La2RhPd3Al4 (P-4m2) by r2SCAN => compression modulus 105 GPa
Ti2AlN (R-3m) by r2SCAN => compression modulus 163 GPa [measured: Ti2AlN (MAX 211): bulk modulus = 169 GPa (anvil cell compression)]
Pd3AuAl4 (R3) by r2SCAN => compression modulus 161 GPa
Zr2CoNiSb2 (P-4m2) by MACE-MPA-0 (machine-learned potential) => compression modulus 166 GPa
Y2RuP (Amm2) by PBEsol => compression modulus 104 GPa
La3RuPd (P-1) by r2SCAN => compression modulus 43 GPa
Y5Zn2Te2 (Cmce) by r2SCAN+rVV10 => compression modulus 62 GPa
Ba4Au3Br (Cmmm) by r2SCAN => compression modulus 27 GPa
Ca2InN (Cmcm) by r2SCAN => compression modulus 48 GPa
Mg2Te3O8 (C2/c) by r2SCAN => compression modulus 50 GPa
K2Mn(SeO4)2·2H2O (P-1) by r2SCAN+U => compression modulus 32 GPa
Sc6IrCu5 (Cmmm) by r2SCAN => compression modulus 106 GPa
CaPdP (I41md) by r2SCAN => compression modulus 92 GPa
RhAuSn2 (P-3m1) by r2SCAN => compression modulus 119 GPa
RbIrS2 (R-3m) by r2SCAN => compression modulus 78 GPa
CoAl2Si2 (C2/m) by r2SCAN => compression modulus 135 GPa
In6GaAs2PSb4 (Cm) by PET-MAD-S 1.6+D3(BJ) (machine-learned potential) => compression modulus 50 GPa
Sr3Au4In4 (Immm) by r2SCAN => compression modulus 60 GPa
Ag3Al5S9 (P1) by r2SCAN => compression modulus 51 GPa
3R-WSe2 by r2SCAN+rVV10 => compression modulus 52 GPa [measured: WSe2 (P63/mmc): bulk modulus = 72 GPa]
CaPd2Au4 (I4/mmm) by PBEsol => compression modulus 137 GPa
ScZr2TiO (P4/mmm) by r2SCAN => compression modulus 122 GPa
V5B6 (Cmmm) by r2SCAN => compression modulus 291 GPa
BaAu2Zn2 (P4/nmm) by r2SCAN => compression modulus 65 GPa
YLa3O6 (R-3) by PBEsol => compression modulus 98 GPa
WMoTeSeS2 (P3m1) by r2SCAN+rVV10 => compression modulus 54 GPa
Zr3Co2NiAl3 (P-62m) by r2SCAN => compression modulus 143 GPa
Mn2CrSbO6 (R3) by r2SCAN+U => compression modulus 165 GPa
Pt3Cu3Ga2 (Pmmm), lattice parameters set to Ag3Cu3Ga2 values by PBEsol => compression modulus 144 GPa
Sn7S3SeTe3 (R3m) by SevenNet-0 (machine-learned potential) => compression modulus 33 GPa
Pa2HfSiN2 (I41/amd) by r2SCAN => compression modulus 200 GPa
CuAuSn (I4/mmm) by r2SCAN => compression modulus 104 GPa